First-principles data

Q: What does r²SCAN give for AgIr5La8 (#82)?
A: The energy above the convex hull is 9 meV per atom, the E_coh per atom is 5.69 eV atom⁻¹, the total DOS at the Fermi energy is 0.27 per eV per atom, the γ_band is 9.0 mJ/(mol K²), the ρ is 9.67 g/cm³ and the formation energy per atom including spin-orbit coupling is -0.664 eV atom⁻¹.

Q: What does r2SCAN+rVV10 give for Ag2SbTe2 (#2)?
A: The energy above the convex hull is 80 meV per atom, the E_coh per atom is 2.84 eV atom⁻¹, the total DOS at the Fermi energy is 0.009 per eV per atom, the γ_band is 0.10 mJ/(mol K²), the ρ is 7.00 g/cm³ and the formation energy per atom including spin-orbit coupling is -0.008 eV atom⁻¹.

Measurements on CeAl4 (I4/mmm) find a density of 4.253 g/cm³ (tetragonal, X-ray density).
Q: What does r²SCAN give for CeAl4 (I4/mmm)?
A: The energy above the convex hull is 29 meV per atom, the E_coh per atom is 4.01 eV atom⁻¹, the total DOS at the Fermi energy is 0.74 per eV per atom, the γ_band is 8.75 mJ/(mol K²) and the ρ is 4.00 g/cm³.

Experiment gives Pt5U (F-43m) a Sommerfeld coefficient of 85.2 mJ/(mol K²).
Q: What does r²SCAN give for AuBe5-type Pt5U?
A: The energy above the convex hull is 0.0 meV per atom, the E_coh per atom is 6.27 eV atom⁻¹, the total DOS at the Fermi energy is 0.63 per eV per atom, the γ_band is 8.94 mJ/(mol K²), the ρ is 19.29 g/cm³ and the formation energy per atom including spin-orbit coupling is -0.621 eV atom⁻¹.

Q: What does r²SCAN give for AgTlO2 (#166)?
A: The energy above the convex hull is 0.0 meV per atom, the E_coh per atom is 3.21 eV atom⁻¹, the total DOS at the Fermi energy is 0.13 per eV per atom, the γ_band is 1.20 mJ/(mol K²), the ρ is 8.78 g/cm³ and the formation energy per atom including spin-orbit coupling is -0.527 eV atom⁻¹.

Q: What does r²SCAN give for Ta3Y2Ge4 (#14)?
A: The energy above the convex hull is 0.0 meV per atom, the E_coh per atom is 6.00 eV atom⁻¹, the total DOS at the Fermi energy is 0.43 per eV per atom, the γ_band is 9.00 mJ/(mol K²), the ρ is 10.03 g/cm³ and the formation energy per atom including spin-orbit coupling is -0.710 eV atom⁻¹.

Q: What does r²SCAN give for In2CoY6 (#225)?
A: The energy above the convex hull is 104 meV per atom, the E_coh per atom is 4.09 eV atom⁻¹, the total DOS at the Fermi energy is 0.77 per eV per atom, the γ_band is 16.29 mJ/(mol K²) and the ρ is 5.38 g/cm³.

Q: What does r²SCAN give for GaCr3V4 (#123)?
A: The energy above the convex hull is 93 meV per atom, the E_coh per atom is 4.05 eV atom⁻¹, the total DOS at the Fermi energy is 0.81 per eV per atom, the γ_band is 15.36 mJ/(mol K²) and the ρ is 6.88 g/cm³.

Q: What does r²SCAN give for Nb4CaSe8 (#12)?
A: The energy above the convex hull is 66 meV per atom, the E_coh per atom is 4.87 eV atom⁻¹, the total DOS at the Fermi energy is 0.06 per eV per atom, the γ_band is 1.8 mJ/(mol K²) and the ρ is 5.46 g/cm³.

Q: What does r²SCAN give for Sr4Ru6O18Cl (I23)?
A: The energy above the convex hull is 0.0 meV per atom, the E_coh per atom is 5.17 eV atom⁻¹, the total DOS at the Fermi energy is 0.20 per eV per atom, the γ_band is 13.9 mJ/(mol K²) and the ρ is 5.35 g/cm³.

Task: estimate the r²SCAN result for InFe6Sc12 (#204).
Answer: energy above the convex hull 103 meV per atom, E_coh per atom 4.20 eV atom⁻¹, total DOS at the Fermi energy 0.87 per eV per atom, γ_band 38.9 mJ/(mol K²) and ρ 4.36 g/cm³

Q: What does r²SCAN give for Gd2Au5Al10Si2 (I4/mmm)?
A: The energy above the convex hull is 17 meV per atom, the E_coh per atom is 4.28 eV atom⁻¹, the total DOS at the Fermi energy is 0.25 per eV per atom, the γ_band is 11.2 mJ/(mol K²), the ρ is 7.68 g/cm³ and the formation energy per atom including spin-orbit coupling is -0.607 eV atom⁻¹.

Task: estimate the r²SCAN result for Ga2AuAg5 (#71).
Answer: energy above the convex hull 79 meV per atom, E_coh per atom 2.94 eV atom⁻¹, total DOS at the Fermi energy 0.29 per eV per atom, γ_band 5.44 mJ/(mol K²), ρ 10.68 g/cm³ and formation energy per atom including spin-orbit coupling -0.005 eV atom⁻¹

Q: What does r²SCAN give for AlCu6Li (#187)?
A: The energy above the convex hull is 0.0 meV per atom, the E_coh per atom is 3.69 eV atom⁻¹, the total DOS at the Fermi energy is 0.25 per eV per atom, the γ_band is 4.72 mJ/(mol K²) and the ρ is 7.28 g/cm³.

Q: What does r2SCAN+U+rVV10 give for MnK2CsCl8 (#10)?
A: The energy above the convex hull is 57 meV per atom, the total DOS at the Fermi energy is 0.04 per eV per atom, the γ_band is 1.3 mJ/(mol K²) and the ρ is 2.85 g/cm³.

Q: What does r2SCAN+rVV10 give for Rb3ThNp2S6 (C2/m)?
A: The energy above the convex hull is 22 meV per atom, the E_coh per atom is 5.02 eV atom⁻¹, the total DOS at the Fermi energy is 0.36 per eV per atom, the γ_band is 10.3 mJ/(mol K²), the ρ is 5.64 g/cm³ and the formation energy per atom including spin-orbit coupling is -1.867 eV atom⁻¹.